Computed values

formula & space group & theory & result \\
\hline
ZrTiGa2 & Pmmm & DFT-r2SCAN & real permittivity ε′ at 633 nm 0.95; imaginary part of the relative permittivity at 633 nm 20 \\
monoclinic FrAg(NO$_3$)$_2$ & C2/m & DFT-r2SCAN & shortest N–O bond length 1.24 Å; shortest Ag–O bond length 2.28 Å; shortest Fr–O bond length 3.19 Å \\
tetragonal UCo$_2$Ge$_2$ & I4/mmm & DFT-r2SCAN & volume magnetization μ$_{0M}$ 0.042 T; spin polarisation P(E$_F$) 11 % \\
trigonal Li$_3$ScBi$_2$ & P-3m1 & DFT-r2SCAN & bulk modulus B$_0$ 43 GPa \\